Calculated properties

junction between Zn0.25Cd0.75S0.875Se0.125 and ZnTe grown on InP(001) by HSE06 with spin–orbit coupling → conduction band lineup (ZnTe measured from Zn0.25Cd0.75S0.875Se0.125) 1.347 eV, valence band lineup (Zn0.25Cd0.75S0.875Se0.125 measured from ZnTe) -1.390 eV, calculated energy gap of Zn0.25Cd0.75S0.875Se0.125 2.063 eV, calculated energy gap of ZnTe 2.021 eV
junction between Al0.875In0.125Sb and GaSb grown on GaSb(110) by HSE06 with spin–orbit coupling → conduction band lineup (GaSb measured from Al0.875In0.125Sb) -0.350 eV, valence band lineup (Al0.875In0.125Sb measured from GaSb) -0.300 eV, calculated energy gap of Al0.875In0.125Sb 1.24 eV, calculated energy gap of GaSb 0.593 eV
Al0.8125Ga0.1875P/Al0.6875Ga0.3125P on GaP(001) by HSE06 with spin–orbit coupling → conduction band lineup (Al0.6875Ga0.3125P measured from Al0.8125Ga0.1875P) 0.073 eV, valence band lineup (Al0.8125Ga0.1875P measured from Al0.6875Ga0.3125P) -0.079 eV, calculated energy gap of Al0.8125Ga0.1875P 2.208 eV, calculated energy gap of Al0.6875Ga0.3125P 2.203 eV
β-Al0.5In0.5GaO3/β-In0.5Ga1.5O3 on β-In0.5Ga1.5O3(010) by a dielectric-dependent hybrid with spin–orbit coupling → conduction band lineup (β-In0.5Ga1.5O3 measured from β-Al0.5In0.5GaO3) -0.371 eV, calculated energy gap of β-Al0.5In0.5GaO3 4.656 eV, calculated energy gap of β-In0.5Ga1.5O3 4.401 eV
junction between GaN and In0.1875Al0.3125Ga0.5N grown on GaN(0001) by HSE06 with spin–orbit coupling → conduction band lineup (In0.1875Al0.3125Ga0.5N measured from GaN) -0.127 eV, calculated energy gap of GaN 3.223 eV, calculated energy gap of In0.1875Al0.3125Ga0.5N 3.080 eV
junction between ZnTe and CdTe0.375S0.625 grown on ZnTe(110) by HSE06 with spin–orbit coupling → conduction band lineup (CdTe0.375S0.625 measured from ZnTe) -1.19 eV, valence band lineup (ZnTe measured from CdTe0.375S0.625) 0.490 eV, calculated energy gap of ZnTe 1.99 eV, calculated energy gap of CdTe0.375S0.625 1.29 eV
junction between Al0.6875Ga0.3125P0.875Sb0.125 and AlP grown on AlP(001) by HSE06 with spin–orbit coupling → conduction band lineup (AlP measured from Al0.6875Ga0.3125P0.875Sb0.125) -0.128 eV, valence band lineup (Al0.6875Ga0.3125P0.875Sb0.125 measured from AlP) 0.751 eV, calculated energy gap of Al0.6875Ga0.3125P0.875Sb0.125 1.627 eV, calculated energy gap of AlP 2.250 eV
junction between Mg0.125Zn0.875Se and Zn0.5625Mg0.4375S0.6875Se0.3125 grown on GaAs(001) by HSE06 with spin–orbit coupling → conduction band lineup (Zn0.5625Mg0.4375S0.6875Se0.3125 measured from Mg0.125Zn0.875Se) 0.208 eV, valence band lineup (Mg0.125Zn0.875Se measured from Zn0.5625Mg0.4375S0.6875Se0.3125) 0.623 eV, calculated energy gap of Mg0.125Zn0.875Se 2.42 eV, calculated energy gap of Zn0.5625Mg0.4375S0.6875Se0.3125 3.25 eV
junction between Cd0.25Mg0.75S0.3125Se0.6875 and In0.375Ga0.625As0.8125Sb0.1875 grown on InP(110) by HSE06 with spin–orbit coupling (remark: this method failed a lab check: barrier for electrons) → conduction band lineup (In0.375Ga0.625As0.8125Sb0.1875 measured from Cd0.25Mg0.75S0.3125Se0.6875) -0.604 eV
junction between In0.1875Al0.125Ga0.6875As0.375P0.625 and Al0.625Ga0.375As0.8125P0.1875 grown on GaAs(001) by HSE06 with spin–orbit coupling → conduction band lineup (Al0.625Ga0.375As0.8125P0.1875 measured from In0.1875Al0.125Ga0.6875As0.375P0.625) -0.0360 eV, valence band lineup (In0.1875Al0.125Ga0.6875As0.375P0.625 measured from Al0.625Ga0.375As0.8125P0.1875) 0.140 eV, calculated energy gap of In0.1875Al0.125Ga0.6875As0.375P0.625 1.82 eV, calculated energy gap of Al0.625Ga0.375As0.8125P0.1875 1.92 eV
junction between Ga0.5In0.5As and In0.5Al0.25Ga0.25As grown on InP(001) by HSE06 with spin–orbit coupling → conduction band lineup (In0.5Al0.25Ga0.25As measured from Ga0.5In0.5As) 0.227 eV, valence band lineup (Ga0.5In0.5As measured from In0.5Al0.25Ga0.25As) 0.134 eV, calculated energy gap of Ga0.5In0.5As 0.652 eV, calculated energy gap of In0.5Al0.25Ga0.25As 1.01 eV
junction between Mg0.875Zn0.125S and ZnSe0.25S0.75 grown on Mg0.875Zn0.125S(001) by HSE06 with spin–orbit coupling → conduction band lineup (ZnSe0.25S0.75 measured from Mg0.875Zn0.125S) -0.342 eV, valence band lineup (Mg0.875Zn0.125S measured from ZnSe0.25S0.75) -1.163 eV, calculated energy gap of Mg0.875Zn0.125S 4.291 eV, calculated energy gap of ZnSe0.25S0.75 2.785 eV
junction between Ga0.6875In0.3125As and In0.125Ga0.875As0.8125P0.1875 grown on GaAs(001) by HSE06 with spin–orbit coupling → conduction band lineup (In0.125Ga0.875As0.8125P0.1875 measured from Ga0.6875In0.3125As) 0.247 eV, valence band lineup (Ga0.6875In0.3125As measured from In0.125Ga0.875As0.8125P0.1875) 0.176 eV, calculated energy gap of Ga0.6875In0.3125As 0.878 eV, calculated energy gap of In0.125Ga0.875As0.8125P0.1875 1.30 eV
junction between Ga0.5625Al0.4375As and GaP0.0625As0.9375 grown on AlAs0.75P0.25(001) by HSE06 with spin–orbit coupling → conduction band lineup (GaP0.0625As0.9375 measured from Ga0.5625Al0.4375As) -0.265 eV, valence band lineup (Ga0.5625Al0.4375As measured from GaP0.0625As0.9375) -0.220 eV, calculated energy gap of Ga0.5625Al0.4375As 1.89 eV, calculated energy gap of GaP0.0625As0.9375 1.41 eV
In0.25Al0.1875Ga0.5625As/Al0.875Ga0.125As on GaAs(001) by HSE06 with spin–orbit coupling → conduction band lineup (Al0.875Ga0.125As measured from In0.25Al0.1875Ga0.5625As) 0.206 eV, valence band lineup (In0.25Al0.1875Ga0.5625As measured from Al0.875Ga0.125As) 0.495 eV, calculated energy gap of In0.25Al0.1875Ga0.5625As 1.26 eV, calculated energy gap of Al0.875Ga0.125As 1.96 eV
junction between InP and Ga0.5In0.5As grown on InP(001) by HSE06 with spin–orbit coupling → conduction band lineup (Ga0.5In0.5As measured from InP) -0.294 eV, valence band lineup (InP measured from Ga0.5In0.5As) -0.438 eV, calculated energy gap of InP 1.384 eV, calculated energy gap of Ga0.5In0.5As 0.652 eV